Computed values

crystal & symmetry & theory & N(E$_{F}$) [per eV per atom] \\
\hline
Zr$_{2}$CrSi$_{2}$ & C2/m & r2SCAN & 0.41 \\